{"compound": "tetragonal Rh2MnSb (112)", "method": "r2SCAN meta-GGA", "surface energy [J/m²]": 1.15}
{"compound": "ZnHfN2 (210)", "space_group": "Pna21, No. 33", "method": "r2SCAN meta-GGA", "remark": "may be polar", "surface energy [J/m²]": 1.87}
{"compound": "MnGa4 (321)", "space_group": "Im-3m, No. 229", "method": "r2SCAN meta-GGA", "surface energy [J/m²]": 1.15}
{"compound": "LiSrP (10-11)", "space_group": "P63/mmc, No. 194", "system": "terminated by half a plane of Sr, with Li beneath", "method": "r2SCAN meta-GGA", "surface energy [J/m²]": 0.75}